With r²SCAN+rVV10, we obtain for I4/mcm Ir3Si(001) on P63/mmc BN(0001) a shortest distance across of 3.06 Å and an interface dipole of 1.04 eV.
Calculations on a Ta5Si3(211)/RbSmS2(10-14) stack with r²SCAN+rVV10 yield a shortest distance across of 2.47 Å and an interface dipole of 1.97 eV.